Simulation summary

Q: What does HSE06 give for Li$_{2}$Ga$_{2}$GeS$_{6}$ (space group Fdd2, No. 43)?
A: The unit cell volume (Z = 8) is 1933 Å³ and the volume per atom is 21.97 Å³.

Q: What does r²SCAN give for the manganese tungsten selenide Mn$_{3}$WSe$_{6}$ (space group R3, No. 146)?
A: The unit cell volume (hexagonal axes) is 647.4 Å³, the number of atoms in the cell is 30 and the volume per atom is 21.58 Å³.

Q: What does r²SCAN give for DyFeAl$_{4}$ intermetallic (space group Pmma, No. 51)?
A: The unit cell volume (Z = 2) is 204.6 Å³.

Q: What does vdW-DF2 give for Mo$_{2}$Ru$_{2}$CN (space group Pm, No. 6)?
A: The unit cell volume is 76.89 Å³ and the number of formula units Z is 1.

Task: estimate the PET-OMat-S (machine-learned potential) result for EuZn (space group P4/mmm).
Answer: unit cell volume (Z = 1) 52.70 Å³

Task: estimate the r²SCAN result for the rubidium strontium iodide RbSrI$_{3}$ (space group Pnma, No. 62).
Answer: unit cell volume 953.4 Å³ and number of formula units Z 4

Task: estimate the GGA-PBEsol result for Sc4InBiN2 (space group Amm2).
Answer: unit cell volume 272.0 Å³ and number of atoms in the cell 16

Q: What does PET-OMat-S (machine-learned potential) give for the cadmium tin selenide CdSn$_{3}$Se$_{4}$ (space group P4/mmm, No. 123)?
A: The unit cell volume (8 atoms) is 214.6 Å³.

Q: What does r²SCAN give for calcium magnesium silicide (space group P2$_{1}$/m, No. 11)?
A: The unit cell volume (Z = 6) is 410.2 Å³.

Task: estimate the optPBE-vdW result for the tungsten phosphide W$_{2}$P$_{3}$ (space group P6$_{3}$/mmc, No. 194).
Answer: unit cell volume 167.4 Å³ and number of formula units Z 2

Task: estimate the GGA-PBEsol result for the niobium cobalt silicide NbCoSi (space group P$\bar{6}$2m, No. 189).
Answer: unit cell volume (Z = 3) 118.0 Å³

Task: estimate the r²SCAN result for the copper zinc oxide Cu$_{2}$Zn$_{3}$O$_{4}$ (space group Pca2$_{1}$, No. 29).
Answer: unit cell volume (72 atoms) 861.1 Å³

Task: estimate the rev-vdW-DF2 result for ordered GeS$_{0.5}$Se$_{0.5}$ (space group P2$_{1}$/m, No. 11).
Answer: unit cell volume (8 atoms) 177.4 Å³ and volume per atom 22.18 Å³

Task: estimate the r²SCAN result for the silver platinum fluoride AgPtF$_{6}$ (space group P$\bar{1}$, No. 2).
Answer: unit cell volume 109.0 Å³ and number of atoms in the cell 8

Task: estimate the PBEsol+U result for Ba2HfPbO6 (space group P4/mmm).
Answer: unit cell volume (Z = 1) 149.7 Å³

Q: What does PET-OMat-S (machine-learned potential) give for the lithium magnesium mercury arsenide LiMgHgAs (space group F$\bar{4}$3m, No. 216)?
A: The unit cell volume (16 atoms) is 314.7 Å³ and the volume per atom is 19.67 Å³.

Q: What does BEEF-vdW give for LuGa$_{3}$ intermetallic (space group P6$_{3}$/mmc, No. 194)?
A: The unit cell volume is 153.2 Å³ and the number of formula units Z is 2.

Q: What does GGA-PBE give for PbSiGe$_{2}$ (space group P3m1, No. 156)?
A: The unit cell volume is 327.1 Å³, the number of atoms in the cell is 12 and the volume per atom is 27.26 Å³.

Task: estimate the MACE-MPA-0 (machine-learned potential) result for ordered Sn$_{0.5}$Si$_{0.5}$ (space group P2$_{1}$, No. 4).
Answer: unit cell volume (12 atoms) 297.4 Å³

Task: estimate the GGA-PBE result for cubic perovskite potassium magnesium hydride.
Answer: unit cell volume (5 atoms) 65.17 Å³

Q: What does r2SCAN+D4 give for Bi$_{2}$S$_{2}$Se (space group R$\bar{3}$m, No. 166)?
A: The unit cell volume (hexagonal axes) is 409.5 Å³ and the number of atoms in the cell is 15.

Task: estimate the HSEsol+SOC result for CuGaGe2O6 (space group R3).
Answer: unit cell volume (hexagonal axes) 285.0 Å³ and number of atoms in the cell 30

Q: What does GGA-PBEsol give for MgHgSeTe (space group Cm, No. 8)?
A: The unit cell volume (16 atoms) is 490.5 Å³.

Q: What does BLYP give for the titanium tungsten oxide TiWO$_{5}$ (space group Amm2, No. 38)?
A: The unit cell volume (14 atoms) is 191.1 Å³ and the volume per atom is 13.65 Å³.